| crystal | symmetry | theory | electron MFP at room temperature from r²SCAN [nm] |
|---|---|---|---|
| Li$_2$Zr$_4$N$_5$ | P$\bar{3}$m1 | phonons alone in r2SCAN, at 300 K | 2.6 |
| Hf2B2C | R-3m | phonons alone in r2SCAN, at 300 K | 35.7 |
| ScZrNb$_4$Cu$_3$ | P4/nmm | phonons alone in r2SCAN, at 300 K | 2.2 |